Boltzmann equation in r2SCAN+U gives MgRh2Ge2O8 (space group #44) a share of the lattice thermal conductivity that is tunnelling between modes at 300 K by the Boltzmann equation in r2SCAN+U of 0.75 %, a ratio of the best direction's lattice thermal conductivity to the worst's at 300 K by the Boltzmann equation in r2SCAN+U of 1.12, a lattice thermal conductivity in its worst direction at 300 K by the Boltzmann equation in r2SCAN+U of 29.15 W/(m K), a mean width of the phonons, as a share of their frequency, at 300 K by the Boltzmann equation in r2SCAN+U of 0.82 %, a mean lattice thermal conductivity at 300 K by the Boltzmann equation in r2SCAN+U of 30.97 W/(m K) and a mean lattice thermal conductivity in r2SCAN+U at 300 K in grains of 20 nm of 4.94 W/(m K).